## yttrium silicide (Y$_2$Si) (No. 166)
rev-vdW-DF2 results
unit cell volume (hexagonal axes): 263.3 Å³
number of atoms in the cell: 9

## strontium lanthanum oxide (Sr$_2$LaO$_3$) (No. 166)
r²SCAN+rVV10 results
unit cell volume (hexagonal axes, 36 atoms): 698.0 Å³
volume per atom: 19.39 Å³

## silver scandium fluoride (AgScF$_4$) (No. 123)
HSE results
unit cell volume: 77.62 Å³
number of formula units Z: 1
volume per atom: 12.94 Å³

## cobalt hafnium niobium silicide (Co$_4$HfNbSi$_4$) (No. 65)
PET-OMat-S (machine-learned potential) results
unit cell volume (Z = 2): 262.3 Å³

## potassium silver neptunium sulfide (KAgNpS$_3$) (No. 63)
r²SCAN results
unit cell volume: 603.8 Å³
number of formula units Z: 4

## intermetallic ThMo$_2$ (No. 227)
GGA-PBEsol results
unit cell volume (Z = 8): 479.5 Å³

## magnesium molybdenum oxide (Mg$_2$Mo$_3$O$_8$) (No. 12)
r²SCAN results
unit cell volume: 283.7 Å³
number of formula units Z: 2
volume per atom: 10.91 Å³

## LuTlOS (No. 166)
r²SCAN+rVV10 results
unit cell volume (hexagonal axes): 488.4 Å³
number of atoms in the cell: 24

## ScPd6Ge2 (P-62m)
r²SCAN+rVV10 results
unit cell volume: 137.0 Å³
number of formula units Z: 1
volume per atom: 15.22 Å³

## intermetallic Pt$_3$In$_3$Sn$_4$ (No. 229)
r²SCAN results
unit cell volume: 873.2 Å³
number of atoms in the cell: 40
volume per atom: 21.83 Å³

## intermetallic Ti$_3$MoGa$_2$ (No. 164)
r²SCAN results
unit cell volume (6 atoms): 93.36 Å³

## V$_2$O$_2$N (No. 9)
r²SCAN results
unit cell volume: 195.8 Å³
number of formula units Z: 4
volume per atom: 9.790 Å³

## baddeleyite-type NbNO
PET-OMat-S+D3(BJ) (machine-learned potential) results
unit cell volume: 131.0 Å³
number of formula units Z: 4

## intermetallic TiSn$_2$ (No. 140)
r²SCAN results
unit cell volume: 275.2 Å³
number of formula units Z: 4

## intermetallic YFe$_3$Ir$_2$ (No. 191)
GGA-PBE results
unit cell volume: 95.16 Å³
number of formula units Z: 1
volume per atom: 15.86 Å³

## lanthanum yttrium titanium oxide (La$_2$YTiO$_6$) (No. 156)
GGA-PBEsol results
unit cell volume (10 atoms): 137.4 Å³
volume per atom: 13.74 Å³